DFT results

r2SCAN+rVV10 run on CuMn2P2N5 (Cmc21) finished: conventional cell volume (40 atoms) = 416.8 Å³, volume per atom = 10.42 Å³
PBEsol run on Zr3N2O3 (Cmc2_1) finished: volume of the conventional unit cell = 452.9 Å³, number of atoms in the cell = 32
r2SCAN run on Bi2Rh2Li3Na (P-4m2) finished: unit cell volume = 138.6 Å³, number of formula units Z = 1, volume per atom = 17.33 Å³
r2SCAN+rVV10 run on Ru3Sr6O14 (P3) finished: conventional cell volume (23 atoms) = 346.6 Å³, volume per atom = 15.07 Å³
PBE run on palladium(IV) fluoride (I4_1md) finished: unit cell volume = 265.2 Å³, number of formula units Z = 4, volume per atom = 13.26 Å³
PBEsol run on Al3Ga2InAs6 (P3m1) finished: unit cell volume (Z = 1) = 283.4 Å³, volume per atom = 23.62 Å³
MACE-MPA-0 (machine-learned potential) run on t-lanthanum orthoniobate finished: conventional cell volume (Z = 4) = 348.6 Å³
PET-MAD-S 1.6 (machine-learned potential) run on Ru3W5 (P-4m2) finished: conventional cell volume (8 atoms) = 120.9 Å³
HSE06 run on In2Pd (I4/mcm) finished: unit cell volume (12 atoms) = 247.7 Å³
PBEsol run on Cu2Ca5H14 (I4/mmm) finished: unit cell volume (42 atoms) = 401.5 Å³
MACE-MPA-0 (machine-learned potential) run on GaNiSe2 (Pmn2_1) finished: unit cell volume = 170.4 Å³, number of formula units Z = 2
rSCAN run on RuLa3Mg (Pm-3m) finished: volume of the conventional unit cell (Z = 1) = 170.0 Å³
r2SCAN+rVV10 run on copper nickel tin selenide (C2) finished: volume of the unit cell (Z = 2) = 350.4 Å³
r2SCAN run on Cu2YGeP (I4mm) finished: cell volume = 159.3 Å³, number of formula units Z = 2
PBEsol run on 2H delafossite copper aluminum dioxide finished: conventional cell volume (Z = 2) = 79.41 Å³
r2SCAN+rVV10 run on TiMnCaN3 (C2/m) finished: unit-cell volume (24 atoms) = 274.6 Å³